{"compound": "Ti3Nb2Ru6Al", "space_group": "Pmm2, orthorhombic", "system": "neutral vacancy on the Ti sublattice (next to 1 Al, 1 Nb, 8 Ru and 4 Ti), 24-atom supercell, referenced to the pure elements", "method": "vdW-DF2", "remark": "doubtful: it includes the strain energy of another functional's geometry", "defect formation enthalpy ΔHf [eV]": 1.9}
{"compound": "ZrSiTe", "space_group": "P4/nmm", "system": "neutral Si vacancy, Si-rich", "method": "r2SCAN+rVV10", "defect formation enthalpy ΔHf [eV]": 2.4}
{"compound": "In2Ga3As3Sb2", "space_group": "I-4m2, tetragonal", "system": "neutral Ga antisite on the In site, 30-atom supercell, referenced to the pure elements", "method": "PET-MAD-S 1.6 (machine-learned potential)", "defect formation enthalpy ΔHf [eV]": 0.0}
{"compound": "Ga2Al2BAs5", "space_group": "R3m, rhombohedral", "system": "neutral vacancy on the Ga sublattice (site 2 of 2), 40-atom supercell, referenced to the pure elements", "method": "DFT-PBEsol", "remark": "doubtful", "defect formation enthalpy ΔHf [eV]": 2.7}
{"compound": "ZrCuSi2", "space_group": "P4/nmm", "system": "neutral Zr vacancy, Zr-rich", "method": "DFT-r2SCAN", "defect formation enthalpy ΔHf [eV]": 5.0}
{"compound": "Hf3S2SeTe3", "space_group": "P31m", "system": "neutral Te vacancy, 27-atom cell, from the pure elements", "method": "DFT (LDA)", "remark": "doubtful: it includes the strain energy of another functional's geometry", "defect formation enthalpy ΔHf [eV]": 2.6}
{"compound": "Mg2GaPN4", "space_group": "Pmn21", "system": "neutral N vacancy, N-rich", "method": "DFT-r2SCAN", "defect formation enthalpy ΔHf [eV]": 3.8}
{"compound": "InSnO2", "space_group": "R-3m, rhombohedral", "system": "neutral vacancy on the Sn sublattice, Sn-rich growth conditions", "method": "DFT-r2SCAN", "defect formation enthalpy ΔHf [eV]": 1.1}
{"compound": "defect chalcopyrite ZnGa2Te4", "space_group": "I-4", "system": "neutral Te vacancy, Te-rich", "method": "DFT-r2SCAN", "defect formation enthalpy ΔHf [eV]": 2.4}
{"compound": "Rb3Sc3Po2Se4", "space_group": "C2/m, monoclinic", "system": "neutral vacancy on the Se sublattice, Se-rich growth conditions", "method": "DFT-r2SCAN", "defect formation enthalpy ΔHf [eV]": 4.4}
{"compound": "Ba2Mg4GaSn3", "space_group": "P-4m2", "system": "neutral Ba interstitial, 30-atom cell, from the pure elements", "method": "SevenNet-0 (machine-learned potential)", "remark": "doubtful: the cell's symmetry or starting geometry may have kept it from a lower structure", "defect formation enthalpy ΔHf [eV]": 1.2}
{"compound": "Sr2Ga2Ge", "space_group": "C2/m", "system": "neutral Sr interstitial, 30-atom cell, from the pure elements", "method": "DFT-HSE06", "remark": "doubtful: it includes the strain energy of another functional's geometry", "defect formation enthalpy ΔHf [eV]": 2.1}
{"compound": "Pb4S2SeTe", "space_group": "P-1", "system": "neutral Se vacancy, 32-atom cell, from the pure elements", "method": "rev-vdW-DF2", "remark": "doubtful: it includes the strain energy of another functional's geometry", "defect formation enthalpy ΔHf [eV]": 2.3}
{"compound": "Ca2RhIn3", "space_group": "P63/mmc, hexagonal", "system": "neutral vacancy on the Ca sublattice, 36-atom supercell, referenced to the pure elements", "method": "DFT-r2SCAN", "defect formation enthalpy ΔHf [eV]": 2.2}
{"compound": "Na2PbCdCl6", "space_group": "R3, rhombohedral", "system": "neutral Pb antisite on the Na site (site 2 of 2), 30-atom supercell, referenced to the pure elements", "method": "DFT-r2SCAN", "defect formation enthalpy ΔHf [eV]": 3.7}
{"compound": "In5GaP2As4", "space_group": "P3m1, trigonal", "system": "neutral As antisite on the P site (next to 3 Ga and 1 In), 48-atom supercell, referenced to the pure elements", "method": "DFT-r2SCAN", "defect formation enthalpy ΔHf [eV]": -0.2}
{"compound": "Ti3Ir2Pd", "space_group": "P4/mmm, tetragonal", "system": "neutral Pd antisite on the Ir site, 24-atom supercell, referenced to the pure elements", "method": "DFT (LDA)", "remark": "doubtful: it includes the strain energy of another functional's geometry", "defect formation enthalpy ΔHf [eV]": 0.6}
{"compound": "Ti2ZrMoC4", "space_group": "R3m, rhombohedral", "system": "neutral vacancy on the C sublattice (next to 3 Mo and 3 Zr), 32-atom supercell, referenced to the pure elements", "method": "DFT-PBEsol", "defect formation enthalpy ΔHf [eV]": 0.0}
{"compound": "Sc3Rh2Al", "space_group": "P4/mmm, tetragonal", "system": "neutral Rh antisite on the Sc site (next to 4 Al, 4 Rh and 6 Sc), 24-atom supercell, referenced to the pure elements", "method": "vdW-DF-cx", "remark": "doubtful: it includes the strain energy of another functional's geometry", "defect formation enthalpy ΔHf [eV]": 0.7}
{"compound": "Ca5In2", "space_group": "C2/c, monoclinic", "system": "neutral vacancy on the In sublattice, In-rich limit, 28-atom supercell", "method": "DFT-HSE06", "remark": "doubtful: it includes the strain energy of another functional's geometry", "defect formation enthalpy ΔHf [eV]": 2.3}
{"compound": "Hg10SSeTe8", "space_group": "P1, triclinic", "system": "neutral interstitial O atom, 40-atom supercell, referenced to the pure elements", "method": "DFT-r2SCAN", "defect formation enthalpy ΔHf [eV]": -0.6}
{"compound": "Ti6Ge2Si", "space_group": "P31m", "system": "neutral Ge vacancy, 54-atom cell, from the pure elements", "method": "DFT-PBEsol", "defect formation enthalpy ΔHf [eV]": 3.8}
{"compound": "GeSi35C36", "space_group": "P3m1, trigonal", "system": "neutral vacancy on the Si sublattice, Si-rich growth conditions", "method": "DFT-r2SCAN", "defect formation enthalpy ΔHf [eV]": 4.8}
{"compound": "Na2CaUF8", "space_group": "I-4m2", "system": "neutral Ca vacancy, Ca-rich", "method": "r2SCAN+U", "defect formation enthalpy ΔHf [eV]": 8.4}